formula, space group, theory, remark, result, experiment
"P42/nmc ZrO2(001) on F-43m ScNiSb(110), fit 2", -, r2SCAN+rVV10 with HSE06 band edges, -, valence offset (film less substrate) -4.58 eV; conduction offset (film less substrate) 0.756 eV, -
NbRuNiCu, "Pmmm, #47", DFT-r2SCAN, -, resistivity at 300 K 12.7 μΩ cm, -
SiO₂ (0001) (quartz type) covered by Cu (111), -, r2SCAN+rVV10, this method failed a lab check: a work of adhesion's change between two substrates, work of separation 0.320 J/m²; work of adhesion (at most twice the metal's surface energy) 0.317 J/m²; contact angle 146 degrees, "Cu on SiO2: work of adhesion = 1.44 J/m² (1273 K, solid metal, contact angle)"
AgGaCr4S8, F-43m, DFT-r2SCAN, -, distance to the next valence band of its spin 0.00 eV, -